Calculated properties

formula & symmetry & functional & result \\
\hline
beta-FeB & - & GGA-PBEsol & unit-cell volume (8 atoms) 61.69 Å³ \\
AgIn2Te3I & Cm & r²SCAN & unit-cell volume (14 atoms) 524.4 Å³ \\